{"compound": "Rb2CsKAg4S4", "space_group": "C2/m", "method": "DFT (PBEsol)", "remark": "without LO-TO splitting", "highest zone-center phonon frequency [cm-1]": 280}
{"compound": "trigonal BiPb₂Rb₂Sb", "space_group": "P3m1", "method": "r2SCAN+rVV10", "electron mass (in the ab plane) [m_e]": 0.26, "electron mass (along c) [m_e]": 1.9}
{"compound": "monoclinic Au₈GaSb₂", "space_group": "C2/m", "method": "DFT (r2SCAN)", "field gradient Vzz (Ga) [×10²¹ V/m²]": 14.8, "field gradient's asymmetry (Ga)": 0.01, "quadrupole coupling size (Ga) [MHz]": 61.2, "highest NQR line (Ga) [MHz]": 30.6, "field gradient Vzz (Sb) [×10²¹ V/m²]": -9.08, "field gradient's asymmetry (Sb)": 0.00}
{"compound": "monoclinic C₅H₆MnN₂O₆", "space_group": "P2₁/c", "method": "r2SCAN+U+rVV10", "distance to the next valence band of its spin [eV]": 0.00}
{"compound": "rhombohedral AgNiZn₂", "space_group": "R3̄m", "method": "DFT (r2SCAN)", "plasma frequency [eV]": 6.83, "rms Fermi velocity [×10⁵ m/s]": 7.81, "resistivity times mean free path [×10⁻¹⁶ Ω m²]": 8.84, "lowest plasma frequency [eV]": 6.39, "highest plasma frequency [eV]": 7.62, "resistivity times mean free path along best axis [×10⁻¹⁶ Ω m²]": 8.68}
{"compound": "tetragonal Al₂Fe₂IrPdTi₂", "space_group": "P4̄m2", "method": "DFT (r2SCAN)", "electrons per atom (filled shells, Ti 3d)": 2.8, "band centre from the Fermi level (filled shells, Ti 3d) [eV]": -2.49, "electrons per atom (filled shells, Fe 3d)": 7.0, "band centre from the Fermi level (filled shells, Fe 3d) [eV]": -1.55, "electrons per atom (filled shells, Ir 5d)": 8.0, "band centre from the Fermi level (filled shells, Ir 5d) [eV]": -3.80}
{"compound": "cubic AgRhSc₂", "space_group": "Fm3̄m", "method": "DFT (r2SCAN)", "states at the Fermi level [per eV per atom]": 0.62}
{"compound": "orthorhombic Cu₃La", "space_group": "Pnma", "method": "DFT (r2SCAN)", "remark": "metallic, and in good metals electrons carry most of the heat", "bulk over shear modulus": 3.84, "longitudinal sound speed [km/s]": 3.85, "transverse sound speed [km/s]": 1.69, "mean sound speed [km/s]": 1.91, "Debye temperature [K]": 219, "minimum lattice thermal conductivity [W/(m K)]": 0.60}
{"compound": "monoclinic Ag₇Zn₅", "space_group": "C2/m", "method": "DFT (r2SCAN)", "unscreened plasma energy of free electrons [eV]": 7.42, "least unscreened plasma energy over polarisations [eV]": 7.04, "plasmonic quality −ε1/ε2 at 633 nm": 1.9, "sunlight absorbed by an opaque piece [%]": 17, "daylight through a 10 nm film [%]": 32, "width of hyperbolic range [eV]": 0.00}
{"compound": "monoclinic AgGaLa₂Ru", "space_group": "P2₁/m", "method": "DFT (r2SCAN)", "electrons per atom (filled shells, Ag 4d)": 9.7, "band centre from the Fermi level (filled shells, Ag 4d) [eV]": -5.21, "electrons per atom (filled shells, Ga 4s)": 1.3, "band centre from the Fermi level (filled shells, Ga 4s) [eV]": -6.37, "electrons per atom (filled shells, Ga 4p)": 2.1, "band centre from the Fermi level (filled shells, Ga 4p) [eV]": -2.43}
{"compound": "tetragonal ZnGeAs₂(110) grown on tetragonal Ga₂AsP(100) [zincblende (110)]", "method": "hybrid DFT (HSE06)", "remark": "not checked against measurements", "valence offset (film less substrate) [eV]": 0.27, "conduction offset (film less substrate) [eV]": -0.45}
{"compound": "orthorhombic BiPSr₃", "space_group": "Pnma", "system": "(010) face, outermost layer a half layer of SrBi, subsurface Sr", "method": "r2SCAN+rVV10", "surface energy [J/m2]": 1.0}